First-principles data

At the r²SCAN level, La4Mg3Pd (P4/mmm) shows a shortest La–Pd bond length of 3.21 Å and a shortest La–Mg bond length of 3.41 Å.

At the r²SCAN level, a Sc3SbO7(0 0 1) slab (C2221, orthorhombic) (terminated by 2 O over ScSb and, on the other side, terminated by Sc2O3 over 2 O) shows a surface energy averaged over both terminations of 1.23 J/m², an unoccupied surface-state depth (E_c − E_ss) of 1.07 eV and an isotropic part of the mean tensile surface stress of 1.2 N/m.

At the r²SCAN level, YMg2Zn10 (Fmmm, orthorhombic) shows an Y 4d contribution to N(E_F) in states per eV per Y atom of 0.77 and a Zn 3d contribution to N(E_F) in states per eV per Zn atom of 0.005.

According to r²SCAN, La3Al5S12 (Ia-3d, cubic) has a vibrational contribution to the free energy at 50 K of 44 meV atom⁻¹, a vibrational contribution to the free energy at 100 K of 42 meV atom⁻¹, a vibrational contribution to the free energy at 200 K of 29 meV atom⁻¹, a vibrational contribution to the free energy at 298 K of 6 meV atom⁻¹, a vibrational contribution to the free energy at 600 K of -104 meV atom⁻¹ and a vibrational contribution to the free energy at 1000 K of -309 meV atom⁻¹.

At the GLLB-SC level, Ga2GeSe (I-42d, tetragonal) (P = 4 GPa) shows a computed direct gap E_g,dir of 1.290 eV.

According to r2SCAN+rVV10, CaPbCdCl6 (P-31c, trigonal) has an effective mass of electrons in the (001) plane of 0.96 m₀ and a c-axis electron effective mass of 0.74 m₀.

At the r²SCAN level, VRhIr2 (Amm2, orthorhombic) shows a plasma frequency of 4.72 eV, an rms band velocity at the Fermi level of 5.42 ×10⁵ m/s, a figure of merit ρ_0λ of 12.4 ×10⁻¹⁶ Ω m², a min. plasma freq. of 4.52 eV, a max. plasma freq. of 5.09 eV and a resistivity–mean free path product along the best axis of 10.3 ×10⁻¹⁶ Ω m².

Measurements on LaRh (Cmcm) find a formation enthalpy of -113 kJ/mol (298 K, high temperature calorimetry). At the r²SCAN level, LaRh (Cmcm, orthorhombic) shows a formation energy per atom of -0.76 eV atom⁻¹.

According to r²SCAN, ZrCo3 (R-3m) has a theoretical density of 8.33 g/cc.

According to GGA-PBEsol, Rh3CuAl4 (P4/mmm, tetragonal) has a lowest optical phonon frequency at Γ (imaginary shown as negative) of 94.05 cm⁻¹.

At the Meep, on r2SCAN level, Tb5Zn2Sb (I4/mcm, tetragonal) shows a 365 nm extinction ratio as a wire-grid polarizer of 21.5 dB and an optical transmission through the wire-grid polarizer (WGP) at 365 nm of 65 %.

At the PET-OMAD-S+D3(BJ) (machine-learned potential) level, SrPbMgH6 (P3m1, trigonal) (+1.2% [0001]/[1-100] shear strain) shows a strain energy per atom of 0.152 meV atom⁻¹ and a tangential stress of 0.373 GPa.

At the HSE level, a TlFeS2(1 0 0) slab (C2/m, monoclinic) (film 5.0 angstroms in thickness) shows a total magnetic moment per atom of 0.75 μ_B/atom.

According to r²SCAN, SrAu10Al2 (Fmmm, orthorhombic) has an average net Bader charge per Sr atom of 1.50 e, an average net Bader charge per Au atom of -0.56 e and an average net Bader charge per Al atom of 2.04 e.

At the r2SCAN+U level, CoCr3(PO4)4 (Pm, monoclinic) shows a modulus of rigidity (G) of 67.0 GPa, a Young's modulus of 159 GPa, a Poisson's ratio ν of 0.18, a theoretical density of 3.81 g/cc, a bulk modulus B of 83.5 GPa and an A^U of 0.11.

At the r²SCAN level, Sc3PS2 (P-3m1, trigonal) shows a bulk modulus B_0 of 103 GPa.